| compound | system | method | strain energy Es [meV atom⁻¹] | σ (uniaxial, tension positive) [GPa] |
|---|---|---|---|---|
| monoclinic Ga2O3 | -2.4% uniaxial strain along [100], other dimensions held | vdW-DF2 | 4.585 | -4.994 |